Computed values

r2SCAN meta-GGA run on ZrTi2Ge (Cmcm) finished: density ρ = 5.97 g/cc, formation energy with respect to competing phases = 4 meV per atom, cohesion energy = 5.35 eV/atom, density of states at the Fermi energy = 0.69 per eV per atom
GGA-PBEsol run on Pb4Zn3S7 (No. 160) finished: density ρ = 7.027 g/cc, average distance from each atom to its closest neighbor = 2.706 Å, unit-cell parameter a = 3.867 Å, c lattice constant = 68.40 Å, average of the 6 shortest interatomic distances from the S site = 2.772 Å